Crystal; Space group; Case; Functional; Remark; Result
SnTe2S6(4 0 -1) surface; C2/m, monoclinic; outermost layer S, subsurface Te; r²SCAN+rVV10; -; specific surface energy 0.2 J/m2
LaNiB4; I4/mmm, tetragonal; -; r2SCAN; -; "unscreened intraband plasma energy 2.44 eV; minimum unscreened plasma energy over polarizations 2.37 eV; position of the lowest plasmon resonance 16.10 eV; solar-weighted absorptance of an optically thick sample 51 %; visible light transmission (VLT) through a 10 nm film 36 %; spectral width of the hyperbolic regime 0.00 eV"
TaPdSi; P-62m, hexagonal; -; LDA; doubtful: it includes the strain energy of another functional's geometry; formation energy from the elements -0.6 eV atom⁻¹
MgSb2F12; P-1, triclinic; -; HSE06; -; theoretical Eg (monolayer) 7.33 eV
BaHg5; P6/mmm; (0001) surface; PBEsol; -; specific surface energy 0.5 J/m2
Ta5WCrC5(0 0 1) surface; Cmmm, orthorhombic; -; r2SCAN; -; specific surface energy 1.9 J/m2
Fm-3m Cu(111) on Cc Cu2GeSe3(010); -; -; r²SCAN+rVV10 with HSE06 band edges; this method failed a lab check: a barrier's change between two metals on one substrate; "ΦBn -0.06 eV; ΦBp 0.54 eV"
a-Sn0.69Zn0.25Ga0.06O1.72; -; -; r²SCAN+rVV10; "a learned potential made the glass; this method failed its lab check; its conductivities tend to be low"; "harmonic Allen-Feldman heat conductivity at 300 K 0.827 W/m·K; thermal diffusivity D at T = 300 K 0.323 mm²/s"